Calculated properties

PbRbPO4 (P21/m, monoclinic) / r²SCAN / a-axis electron effective mass: 0.51 m₀ / me* along b: 0.64 m₀